Simulation summary

| Formula | Space group | Functional | Remark | Result |
|---|---|---|---|---|
| TlBa2CuHgO5 | I4mm | r²SCAN | - | unit cell volume 352.6 Å³; number of formula units Z 2 |
| SnMo₃S₆Te₂ | P3m1, #156 | HSE06+D3(BJ) | - | unit cell volume 229.7 Å³; number of formula units Z 1 |
| Sn₂O | P3̄m1, #164 | RPBE | - | unit cell volume 62.48 Å³; number of formula units Z 1 |
| CrIrO₄ | Pmmm, #47 | r²SCAN | - | volume of the unit cell 121.6 Å³; number of formula units Z 2 |
| SiO₂ | I4̄, #82 | non-SCC DFTB (tight binding) | doubtful | cell volume V (24 atoms) 357.2 Å³ |
| Sr₂IrNi | R3m, #160 | vdW-DF2 | - | unit-cell volume (hexagonal axes) 389.0 Å³; number of atoms in the cell 12; volume per atom 32.41 Å³ |
| Pd5AgTe | P4/mmm | r²SCAN | - | unit cell volume 120.1 Å³; number of atoms in the cell 7 |
| BaMgSb | I4/mmm | HSE | - | unit cell volume (Z = 4) 393.4 Å³ |
| C20H28NiS6 | P-1 | r²SCAN+rVV10 | - | unit cell volume 536.8 Å³; number of atoms in the cell 55 |
| V₂O₃ | R3̄m, #166 | GGA-PBEsol | - | cell volume (hexagonal axes) 271.8 Å³; number of atoms in the cell 15 |
| Sc₂GaSi | P2₁/m, #11 | r²SCAN | - | cell volume V 152.2 Å³; number of formula units Z 2 |
| TbBr | R-3m | r²SCAN+D4 | - | volume of the unit cell (hexagonal axes, Z = 6) 369.8 Å³ |
| RbZnBiF₆ | P312, #149 | PET-MAD-S 1.6 (machine-learned potential) | - | cell volume V (9 atoms) 173.9 Å³ |
| V₃NbCo₂ | P4/mmm, #123 | GGA-PBEsol | - | unit-cell volume (Z = 1) 76.78 Å³ |
| FeNi₂GaN | P4/mmm, #123 | PET-OMat-S (machine-learned potential) | - | conventional cell volume (5 atoms) 54.20 Å³; volume per atom 10.84 Å³ |
| Li2CuVO4 | Imma | r²SCAN+U | - | cell volume V (32 atoms) 289.9 Å³ |